Compound & Symmetry & Case & Functional & Remark & Result & experimental value \\
\hline
Li2CN2 & I4/mmm & at 600 K & DFT (r2SCAN) & - & cutoff frequency for 50% of the phonon heat transport 114 cm-1 & - \\
Mn2FeAl & P4/mmm & - & DFT (r2SCAN) & doubtful: it relaxed to a cell whose proportions differ from the given one's by over 8% & minimum optical phonon frequency ω_min at the Γ point (imaginary modes negative) 227.1 cm-1 & - \\
MoIn2TeO8 & Cmmm & - & DFT (r2SCAN) & - & abs(CQ) for Mo 2.95 MHz; highest NQR transition frequency for Mo 0.883 MHz; tellurium electric field gradient (Vzz) 10.5 ×10²¹ V/m²; EFG asymmetry parameter η at the Te site 0.04 & - \\
amorphous AlSiON (30.5 at.% Al, 8.6 at.% Si, 56.6 at.% O and 4.3 at.% N) & - & - & r²SCAN+rVV10 & a learned potential made the glass & mass per unit volume 2.989 g/cm3; E-modulus 138.006 GPa; mean cation coordination number 4.397; mean nearest-neighbour bond distance 1.777 angstrom; formation energy -2.991 eV/atom & - \\
Ho4Zr3O12 (holmium zirconium oxide) & P-1 & - & Boltzmann equation in the hybrid HSE06 & - & fractional contribution of the wave-like channel to κph at T = 300 K (BTE, HSE06 force constants) 8.48 %; κ_lat anisotropy (most conductive over least conductive direction) at T = 300 K in HSE06 1.37; smallest eigenvalue of the HSE06 κl tensor at 300 K 4.85 W/m-K; mode-averaged phonon linewidth normalized by frequency at 300 K with the HSE06 hybrid functional 2.2 %; direction-averaged lattice thermal conductivity κ_lat at 300 K from the HSE06 phonon BTE 5.76 W/m-K & - \\
CaHfO3 & R-3 & - & DFT (r2SCAN) & - & mean phonon frequency ⟨ω⟩ for Ca atoms 230 cm-1; mean phonon frequency ⟨ω⟩ for Hf atoms 164 cm-1; mean phonon frequency ⟨ω⟩ for O atoms 429 cm-1 & - \\
Y-Sc-Mg-Rh compound YSc2MgRh4 & R-3m & - & DFT (r2SCAN) & - & Bader volume averaged over Y sites 13.4 Å^3; Bader volume averaged over Sc sites 10.3 Å^3; Bader volume averaged over Mg sites 5.4 Å^3; Bader volume averaged over Rh sites 24.0 Å^3 & - \\
AlN (aluminum nitride) & - & Ti substituting for Al complexed with O substituting for N (Ti_Al–O_N) & hybrid DFT (HSE06) & - & complex binding energy (Fermi level at the valence band maximum, energy released on pairing) -0.76 eV; complex binding energy (Fermi level in the middle of the gap, energy released on pairing) -0.46 eV; complex binding energy (Fermi level at the conduction band minimum, energy released on pairing) 0.61 eV; complex binding energy (neutral defects, energy released on pairing) 1.57 eV & - \\
Ag-Au-Sn compound Ag2Au9Sn & P4/mmm & - & DFT (r2SCAN) & - & tin electric field gradient (Vzz) 2.38 ×10²¹ V/m²; EFG asymmetry parameter η at the Sn site 0.00 & - \\
Ta4MoSe10 (tantalum molybdenum selenide) & Cm & - & r²SCAN+rVV10 & - & DOS at EF with SOC 0.24 per eV per atom & - \\
C34H30N2NiO12 & P-1 & - & r²SCAN+rVV10 shifted to the HSE06 gap & - & photon energy at which the direct absorption coefficient reaches 1 μm⁻¹ 3.55 eV; calculated absorption onset relative to the band gap 0.26 eV; photon energy at which the direct absorption coefficient reaches 10 μm⁻¹ 3.60 eV; coefficient of direct absorption for 589 nm light 0.00 per μm; theoretical maximum power conversion efficiency of a 0.5 μm thick solar cell from direct absorption 1.3 % & - \\
LaIrCl (lanthanum iridium chloride) & P-3m1 & - & hybrid DFT (HSE06) & - & calculated band gap including spin-orbit coupling 0.00 eV & - \\
Rb3NaV2Br9 (rubidium sodium vanadium bromide) & C2/m & - & r²SCAN+U+rVV10 & - & magnetic moment 0.00 μB per atom & - \\
HfVF6 (hafnium vanadium fluoride) & I4/mmm & - & DFT (r2SCAN) & - & magnetic moment 0.00 μB per atom & - \\
Na3ScB2O6 & P2_1/c & - & DFT (r2SCAN) & - & high-frequency dielectric constant ε∞ 2.88; ε_ionic 7.59; refractive index 1.70; birefringence δ 0.102; reflectance in the transparent region below the gap 0.067; electronic polarizability αe 12.1 Å³ per formula unit & - \\
BaP2O6 & P21/c & - & DFT (r2SCAN) & - & highest infrared-active longitudinal optical mode frequency 1311 cm-1 & - \\
TlCePdSe3 & P21/m & - & r²SCAN+rVV10 & - & Im ε_inter at ħω = 3 eV 7.0; Im ε_inter at ħω = 5 eV 8.0 & - \\
TlIrS2O8 & P-3 & - & DFT (r2SCAN) & - & thallium electric field gradient (Vzz) 5.83 ×10²¹ V/m²; EFG asymmetry parameter η at the Tl site 0.00; sulfur electric field gradient (Vzz) -3.35 ×10²¹ V/m²; EFG asymmetry parameter η at the S site 0.00; abs(CQ) for S 5.61 MHz; highest NQR transition frequency for S 2.81 MHz & - \\
amorphous SiC (2.617 g/cc) & - & - & r²SCAN with HSE06's shift & a learned potential made the glass; this method failed a lab check: refractive index & RI at 633 nm 2.857 & - \\
Mn-Ni-Zn compound MnNi4Zn & P-1 & - & DFT (r2SCAN) & - & volume per atom 11.4 Å3/atom & - \\
Y-Zr-Cu compound Y4ZrCu & P4/mmm & - & DFT (r2SCAN) & - & (ρλ)_c 60.65 10⁻¹⁶ Ω m² & - \\
C15H10Cl2N4O2 & P-1 & - & r²SCAN+rVV10 & - & energy offset between the first and second valence bands 0.00 eV & - \\
wurtzite CdS & - & -2% uniaxial strain along [11-20] & DFT (PBEsol) & - & minimum optical phonon frequency ω_min at the Γ point (imaginary modes negative) 40.01 cm-1; mean phonon thermal conductivity κph at a temperature of 300 K 13.00 W/m-K; lattice thermal conductivity perpendicular to the c axis at 300 K 12.74 W/m-K; c-axis component of the lattice thermal conductivity tensor at 300 K 13.51 W/m-K; mean κ_lat of the monoisotopic crystal at T = 300 K 13.65 W/m-K & unstrained CdS (P63mc): thermal conductivity 15.91 W/(m K) (298 K); unstrained CdS (greenockite, P63mc): thermal conductivity 14 W/(m K) (in the basal plane); unstrained CdS (wurtzite, P63mc): thermal conductivity 0.2 W/(cm K) (along c) \\
Sm/CdZnTe2(001) interface & - & - & r²SCAN with HSE06 band edges & this method failed a lab check: a barrier's change between two contacts on one III–V crystal; this method failed a lab check: a barrier's change between two nitrides or other such compounds on Si or Ge; 4f levels left out & p-SBH 1.34 eV & - \\